Computed values

BEEF-vdW run on Nb10Ga3Sn3 in P1 finished: average DOS within approximately ±0.4 eV of the Fermi level = 0.648 states/eV per atom
r2SCAN run on GaTaZrC in P3m1 finished: average DOS within approximately ±0.4 eV of the Fermi level = 0.311 states/eV per atom
PBEsol run on Pd8Ge in I4/mmm, V_{Pd}^× center (next to 2 Ge and 10 Pd), simulation box of 27 atoms finished: average DOS within approximately ±0.4 eV of the Fermi level = 1.025 states/eV per atom
rSCAN run on PdCoSi4 in R-3m, Si_{Co}^× center, simulation box of 24 atoms finished: average DOS within approximately ±0.4 eV of the Fermi level = 0.271 states/eV per atom
LDA run on InSrB2O6 in R-3 finished: average DOS within approximately ±0.4 eV of the Fermi level = 0.471 states/eV per atom
PBEsol run on Bi5Y6Te in C2/m finished: average DOS within approximately ±0.4 eV of the Fermi level = 0.234 states/eV per atom, Voigt–Reuss–Hill shear modulus = 35.10 GPa, E_Hill = 88.35 GPa, Poisson's ratio (Hill) = 0.258, polycrystalline longitudinal elastic wave velocity v_l = 3.700 km s⁻¹, v_t (polycrystal) = 2.112 km s⁻¹
r²SCAN+rVV10 run on GaZn3O4 in I-42m, Pb_{Ga} center, substitution level 1/4 finished: average DOS within approximately ±0.4 eV of the Fermi level = 0.086 states/eV per atom
PBEsol run on TiIrAl3 in Pm-3m finished: average DOS within approximately ±0.4 eV of the Fermi level = 0.861 states/eV per atom, spin polarization near the Fermi level = 17.89 %, largest atomic spin magnetic moment = 0.272 μB